[DFT-r2SCAN] GaRhCl6 (space group P4_332, cubic): net magnetic moment = 0.00 μB per formula unit
[PBE+U] Na2MnTiF8 (space group I-4, tetragonal) (remark: another spin order may be lower): net moment = 5.00 μB/formula unit
[DFT-HSE06] BeGaBO4 (space group I-4): magnetic moment = 0.00 μB/formula unit
[DFT-PBEsol] Co4CuRuAl2 (space group Cmmm) (remark: another spin order may be lower): net magnetic moment = 2.73 μB/formula unit
[r2SCAN+rVV10] KCl3 (space group Pnnm, orthorhombic): total spin moment = 0.00 μB/formula unit
[r2SCAN+U] ZrWO4 (space group C2/m, monoclinic): total spin moment = 0.00 μB per formula unit
[DFT-r2SCAN] Li2PdSn (space group F-43m, cubic): total spin moment = 0.00 μB per formula unit
[DFT-r2SCAN] NpPd2Si2 (space group I4/mmm, tetragonal): magnetic moment per formula unit = 0.00 μB
[DFT-r2SCAN] Ba3VO5 (space group I4/mcm, tetragonal) (remark: other calculations of this phase find no net moment): net magnetic moment = 1.00 μB per formula unit
[r2SCAN+rVV10] GeTaS4 (space group Amm2, orthorhombic): magnetic moment = 0.00 μB per formula unit
[r2SCAN+rVV10] BaLaBeO3F (space group C2/m, monoclinic): magnetic moment = 0.00 μB per formula unit
[r2SCAN+rVV10] CsZrTe2 (space group R-3m, rhombohedral): magnetic moment = 0.5 μB per formula unit
[DFT-r2SCAN] GeSiTe2 (space group P6_3mc, hexagonal): magnetic moment per formula unit = 0.00 μB
[MS-B86bl] CaMnPH (space group P6_3mc, hexagonal) (remark: not the ground state; doubtful: it relaxed to a cell whose proportions differ from the given one's by over 8%): net moment per formula unit = 4.97 μB
[DFT-r2SCAN] Sc2TiO5 (space group C2/m, monoclinic): magnetic moment = 0.00 μB/formula unit
[DFT-r2SCAN] Sc4B3Bi (space group P3m1, trigonal): magnetic moment = 0.00 μB/formula unit
[r2SCAN+rVV10] CaSn3F8 (space group Ia-3, cubic): net magnetic moment = 0.00 μB per formula unit
[DFT-r2SCAN] Sc2Ti2C3 (space group C2/m, monoclinic): net magnetic moment = 0.29 μB per formula unit
[DFT-PBEsol] Heusler FeCo2In: net magnetic moment = 5.14 μB per formula unit
[r2SCAN+rVV10] Sr3NdGe4O12 (space group Ia-3, cubic) (remark: 4f moments left out): net moment per formula unit = 0.00 μB
[r2SCAN+rVV10] Y(O2)F (space group P-6m2, hexagonal): magnetic moment = 0.00 μB/formula unit
[DFT-PBE] LiZnSb (space group P6_3mc, hexagonal): total spin moment = 0.00 μB/formula unit
[mTASK] NaTlFe2Se4 (space group C2): net magnetic moment = 0.00 μB per formula unit
[r2SCAN+U] MgCo5(P2O7)4 (space group P1): total spin moment = 0.00 μB per formula unit
[DFT-HSE06] HfTiV2O8 (space group Cmmm, orthorhombic) (remark: another spin order may be lower): net moment per formula unit = 2.00 μB
[r2SCANh] MnB4 (space group P2_1/c, monoclinic) (remark: in its own antiferromagnetic order): total spin moment = 0.00 μB/formula unit
[DFT-HSE06] Ta5Mn4Fe (space group P4/mmm): total magnetic moment per formula unit = 0.79 μB
[r2SCAN+SOC] TaFe3 (space group Pm-3m, cubic) (remark: another spin order may be lower): magnetic moment = 4.83 μB/formula unit
[HSEsol] VNbO4 (space group Pmma) (remark: another spin order may be lower): net moment = 2.00 μB/formula unit
[r2SCAN+rVV10] Rb2HgPuCl6 (space group P-1, triclinic): net moment per formula unit = 4.0 μB
[DFT-PBEsol] Co2GeSi (space group P4/mmm) (remark: another spin order may be lower): magnetic moment = 0.81 μB/formula unit
[DFT-r2SCAN] LiZrNiIn (space group F-43m, cubic): total magnetic moment = 0.00 μB per formula unit